Q: What does r2SCAN give for Au₂PdO₄ in P4/ncc (temp. 600 K) (remark: metallic, and in good metals electrons carry most of the heat; the lattice part leaves out scattering by electrons, so may be too high)?
A: The lattice contribution to the thermal conductivity parallel to a is 5.7 W/(m·K), the b-axis lattice thermal conductivity is 5.7 W/(m·K) and the lattice thermal conductivity along [001] is 11 W/(m·K).

Task: estimate the r2SCAN result for Sr₄OF₆ in P4₂/nmc (temp. 300 K).
Answer: lattice thermal conductivity 5.1 W/(m·K), isotopically pure lattice thermal conductivity 5.2 W/(m·K), κ_lat (grain size 100 nm) 3.5 W/(m·K), phonon thermal diffusivity Dph 2.4 mm²/s, volumetric heat capacity at constant volume 2.13 MJ/(m³ K) and heat-capacity-weighted mean anharmonic linewidth relative to frequency (%) 2.5

Task: estimate the r²SCAN+rVV10 result for USr₂Cs₃Se₆ in C2/m (temp. 600 K).
Answer: lattice contribution to the thermal conductivity parallel to a 0.76 W/(m·K), b-axis lattice thermal conductivity 0.69 W/(m·K) and lattice thermal conductivity along [001] 0.63 W/(m·K)

Q: What does r2SCAN give for IrSc₆O₁₂ in R3̄ (temp. 600 K)?
A: The lattice thermal conductivity is 3.5 W/(m·K), the isotopically pure lattice thermal conductivity is 3.5 W/(m·K), the κ_lat (grain size 100 nm) is 2.9 W/(m·K), the phonon thermal diffusivity Dph is 1.0 mm²/s, the volumetric heat capacity at constant volume is 3.39 MJ/(m³ K) and the heat-capacity-weighted mean anharmonic linewidth relative to frequency (%) is 5.2.

Task: estimate the r2SCAN result for α-B in R-3m (at 600 K).
Answer: lattice contribution to the thermal conductivity parallel to a 32 W/(m·K), b-axis lattice thermal conductivity 32 W/(m·K) and lattice thermal conductivity along [001] 64 W/(m·K)

Task: estimate the r2SCAN result for IrRuBaO₆ in P312 (temp. 300 K).
Answer: lattice thermal conductivity 5.3 W/(m·K), isotopically pure lattice thermal conductivity 5.3 W/(m·K), κ_lat (grain size 100 nm) 4.2 W/(m·K), phonon thermal diffusivity Dph 2.5 mm²/s, volumetric heat capacity at constant volume 2.12 MJ/(m³ K) and heat-capacity-weighted mean anharmonic linewidth relative to frequency (%) 1.4

Task: estimate the r2SCAN result for KCuO2 in Cmcm (at 600 K).
Answer: lattice contribution to the thermal conductivity parallel to a 0.89 W/(m·K), b-axis lattice thermal conductivity 1.5 W/(m·K) and lattice thermal conductivity along [001] 6.7 W/(m·K)

Q: What does r²SCAN+rVV10 give for InCdSbSe in R3m (temp. 600 K)?
A: The lattice contribution to the thermal conductivity parallel to a is 2.5 W/(m·K), the b-axis lattice thermal conductivity is 2.5 W/(m·K) and the lattice thermal conductivity along [001] is 2.4 W/(m·K).